First-principles data

monoclinic Ag2Br6Cl in C2/c, No. 15 | r2SCAN+rVV10 | ΔE_hull 53 meV atom⁻¹ | cohesive energy 2.04 eV per atom | N(EF) 0.48 per eV per atom | bare electronic specific heat coefficient γ 10.17 mJ/(mol K²) | mass per unit volume 4.64 g cm⁻³
monoclinic InGa2MoO6 in C2/c, No. 15 | r2SCAN+U | constant-volume heat capacity at 50 K 25 J/(mol K) | constant-volume heat capacity at 100 K 74 J/(mol K) | constant-volume heat capacity at 200 K 147 J/(mol K) | constant-volume heat capacity at 298 K 187 J/(mol K) | constant-volume heat capacity at 600 K 230 J/(mol K) | constant-volume heat capacity at 1000 K 242 J/(mol K)
tetragonal RhCu in P4/nmm, No. 129 | PBEsol | softest optical mode frequency at q = 0 (negative if unstable) 128.9 1/cm | average linear thermal expansion coefficient at 300 K 9.922 ×10⁻⁶ K⁻¹ | average Grüneisen parameter at 300 K 1.990 | Cp at 300 K 49.10 J/(mol K) | entropy at 298.15 K 63.36 J/(mol K)
orthorhombic Zr2IrSi in Amm2, No. 38 | r2SCAN | ΔE_hull 59 meV atom⁻¹ | cohesive energy 6.74 eV per atom | N(EF) 0.69 per eV per atom | bare electronic specific heat coefficient γ 6.52 mJ/(mol K²) | mass per unit volume 9.02 g cm⁻³ | spin-orbit-corrected formation energy per atom -0.954 eV per atom
VN2S6 in R3, +2.25% biaxial strain in the (0001) plane, other dimensions held | PBEsol+DMFT | γ 12.006 mJ/(mol K²)
hexagonal Mg3IrIn3Ge2 in P-62m, No. 189 | r2SCAN | ΔE_hull 77 meV atom⁻¹ | cohesive energy 3.25 eV per atom | N(EF) 0.33 per eV per atom | bare electronic specific heat coefficient γ 6.93 mJ/(mol K²) | mass per unit volume 6.82 g cm⁻³ | spin-orbit-corrected formation energy per atom -0.220 eV per atom
orthorhombic SrPdIn2 in Cmcm, No. 63 | r2SCAN | average atomic volume at 300 K 25.14 Å^3/atom | density ρ at T = 300 K 7.00 g cm⁻³ | static bulk modulus B0 48 GPa | volumetric elastic modulus at 0 K 47 GPa | volumetric elastic modulus at 300 K 44 GPa | Cp(300 K) 101.2 J/(mol K)
orthorhombic Y11Pd4Al9 in Cmmm, No. 65 | r2SCAN | ΔE_hull 13 meV atom⁻¹ | cohesive energy 4.57 eV per atom | N(EF) 0.46 per eV per atom | bare electronic specific heat coefficient γ 25.9 mJ/(mol K²) | mass per unit volume 5.04 g cm⁻³
orthorhombic calcium zirconium oxide (CaZrO3) in Pnma, No. 62 | a learned potential, quasi-harmonic to first order, at constant pressure, without any electrons' part, on a structure that the potential relaxed and DFT didn't | heat capacity at constant pressure at 300 K by a learned potential 100.5 J/(mol K) [experimental value: heat capacity = 23.88 cal/(mol K) (298 K)]
tetragonal YScZn in I4mm, No. 107 | r2SCAN | ΔE_hull 57 meV atom⁻¹ | cohesive energy 3.43 eV per atom | N(EF) 0.83 per eV per atom | bare electronic specific heat coefficient γ 5.88 mJ/(mol K²) | mass per unit volume 4.70 g cm⁻³
monoclinic Pd2PtAu8 in C2/m, No. 12 | r2SCAN | ΔE_hull 18 meV atom⁻¹ | cohesive energy 3.80 eV per atom | N(EF) 0.28 per eV per atom | bare electronic specific heat coefficient γ 7.4 mJ/(mol K²) | mass per unit volume 17.84 g cm⁻³ | spin-orbit-corrected formation energy per atom -0.055 eV per atom
orthorhombic CeReB4 in Pbam, No. 55 | r2SCAN | ΔE_hull 0.0 meV atom⁻¹ | cohesive energy 6.66 eV per atom | N(EF) 0.32 per eV per atom | bare electronic specific heat coefficient γ 4.56 mJ/(mol K²) | mass per unit volume 9.58 g cm⁻³ | spin-orbit-corrected formation energy per atom -0.603 eV per atom
Hf2Ti4Ge3C3 in C2/c | r2SCAN | ΔE_hull 19 meV atom⁻¹ | cohesive energy 6.38 eV per atom | N(EF) 0.40 per eV per atom | bare electronic specific heat coefficient γ 11.3 mJ/(mol K²) | mass per unit volume 7.87 g cm⁻³ | spin-orbit-corrected formation energy per atom -0.886 eV per atom
monoclinic Ac2C2I in C2/c, No. 15 | r2SCAN+rVV10 | ΔE_hull 0.0 meV atom⁻¹ | cohesive energy 5.71 eV per atom | N(EF) 0.34 per eV per atom | bare electronic specific heat coefficient γ 4.00 mJ/(mol K²) | mass per unit volume 7.72 g cm⁻³ | spin-orbit-corrected formation energy per atom -0.784 eV per atom
ReRu2GaGe4 in P-4n2 | r2SCAN, harmonic | first phonon band gap edge ratio from r2SCAN (upper/lower, 1 when there is no gap) 1 | phonon zero-point energy computed with the r2SCAN functional 34.4 meV atom⁻¹ | r2SCAN phonon entropy Sph(298 K) 247.2 J/(mol K)
orthorhombic CrHf3N5 in Cmcm, No. 63 | a learned potential, harmonic, on a structure that the potential relaxed and DFT didn't | MLIP ratio of the top to the bottom of the first phonon gap (1 if gapless) 1.1 | zero-point energy from a machine-learned potential 70.8 meV atom⁻¹ | vibrational contribution to the entropy at T = 298 K (ML potential) 166.5 J/(mol K)
SnGe3 in P-4m2 | r2SCAN | S_vib at 50 K 17.6 J/(mol K) | S_vib at 100 K 49.6 J/(mol K) | S_vib at 200 K 102.0 J/(mol K) | S_vib at 298 K 138.4 J/(mol K) | S_vib at 600 K 205.6 J/(mol K) | S_vib at 1000 K 256.0 J/(mol K)
a-Si0.61Mg0.39O1.61 | r2SCAN+rVV10 (remark: a learned potential made the glass) | vibrational contribution to the entropy at 300 K 1.78 k_B per atom | zero-point vibrational energy 94.6 meV atom⁻¹
cubic CaScMgIn in F-43m, No. 216 | r2SCAN | ΔE_hull 73 meV atom⁻¹ | cohesive energy 2.86 eV per atom | N(EF) 0.52 per eV per atom | bare electronic specific heat coefficient γ 4.88 mJ/(mol K²) | mass per unit volume 3.68 g cm⁻³
tetragonal MoCo8 in I4/mmm, No. 139 | PBEsol+DMFT | γ 71.667 mJ/(mol K²)
Heusler ScPd2Al in Fm-3m | r2SCAN | constant-volume heat capacity at 50 K 34.0 J/(mol K) | constant-volume heat capacity at 100 K 64.8 J/(mol K) | constant-volume heat capacity at 200 K 87.6 J/(mol K) | constant-volume heat capacity at 298 K 94.0 J/(mol K) | constant-volume heat capacity at 600 K 98.4 J/(mol K) | constant-volume heat capacity at 1000 K 99.2 J/(mol K)
MgCrO4 in Cmcm | r2SCAN | constant-volume heat capacity at 50 K 12.0 J/(mol K) | constant-volume heat capacity at 100 K 40.8 J/(mol K) | constant-volume heat capacity at 200 K 82.8 J/(mol K) | constant-volume heat capacity at 298 K 105.0 J/(mol K) | constant-volume heat capacity at 600 K 133.2 J/(mol K) | constant-volume heat capacity at 1000 K 142.8 J/(mol K)
hexagonal Hf4ZnC2As in P-6m2, No. 187 | r2SCAN | ΔE_hull 99 meV atom⁻¹ | cohesive energy 6.46 eV per atom | N(EF) 0.52 per eV per atom | bare electronic specific heat coefficient γ 9.76 mJ/(mol K²) | mass per unit volume 11.36 g cm⁻³ | spin-orbit-corrected formation energy per atom -0.837 eV per atom
tetragonal BaLaTi2O6 in P4/mmm, No. 123, external pressure of 5 GPa | PBEsol+DMFT | γ 10.91 mJ/(mol K²)